Calculated properties

Within PBEsol, monoclinic Ga2Al2NP3 [Cm] is found to have a volume per atom of 17.4 Å^3/atom.